Q: What does r2SCAN+rVV10 give for Fm-3m MgO(100) on F-43m YNiBi(110), fit 2?
A: The work of separation is 0.633 J/m², the shortest distance across is 2.35 Å and the interface dipole is -1.31 eV.

Task: estimate the r2SCAN+rVV10 result for P-4m2 HgCdTe2(100) [zincblende (110)] on P-43m Cu3TaTe4(110).
Answer: work of separation 0.515 J/m², shortest distance across 2.48 Å and interface dipole 0.247 eV

Task: estimate the r2SCAN+rVV10 result for P-31m Ta2N(10-10) on Pnma IrGe(001).
Answer: work of separation 3.64 J/m², shortest distance across 2.28 Å and contact potential -0.62 eV

Task: estimate the r2SCAN+rVV10 result for Ni(111) in contact with Pt2Si(112) (remark: this method failed its lab check).
Answer: work of separation 3.52 J/m², work of adhesion (at most twice the metal's surface energy) 3.52 J/m² and contact angle 65 degrees

Task: estimate the r2SCAN+rVV10 result for the cubic ScPtSb(110)/cubic KBr(100) interface.
Answer: work of separation 0.397 J/m², shortest distance across 2.82 Å and interface dipole 1.72 eV

Task: estimate the r2SCAN+rVV10 result for the body-centered cubic Nb(100)/cubic YPd3(100) interface, fit 3.
Answer: work of separation 4.49 J/m², shortest distance across 2.53 Å and contact potential -0.915 eV

Task: estimate the r2SCAN+rVV10 result for NiAl(110) in contact with Hf-terminated SrHfO3(010) (remark: this method failed a lab check: a work of adhesion's change between two substrates).
Answer: work of separation 1.31 J/m², work of adhesion (at most twice the metal's surface energy) 1.31 J/m² and contact angle 110 degrees

Task: estimate the r2SCAN+rVV10 result for R-3c TeO3(01-12) on P42/nmc ZrO2(001).
Answer: work of separation 2.52 J/m², shortest distance across 1.90 Å and interface dipole 1.55 eV